DFT results

[PBEsol] NbAgF6 (P42/mcm, tetragonal): ρ = 4.45 g/cc, ΔE vs. competing phases = 11 meV/atom